First-principles data

At the PET-OMat-S (machine-learned potential) level, Mn2Pt3Pd3 (P1) (remark: doubtful) shows a Hill-averaged shear modulus GH of 54.47 GPa, a VRH-averaged elastic modulus E of 143.2 GPa, a Γ-point frequency of the computational cell's topmost phonon branch of 266.6 cm^-1, a Poisson's ratio (Hill) of 0.314, a polycrystalline longitudinal sound velocity of 3.808 km s⁻¹ and a speed of sound (shear waves, polycrystal) of 1.982 km s⁻¹.